KYIn2I6 (R3) | PBEsol | mean atomic volume 44 Å3/atom
HgTlInSnBr₄ (Cm) | PET-MAD-S 1.6 (machine-learned potential) | mean atomic volume 33 Å3/atom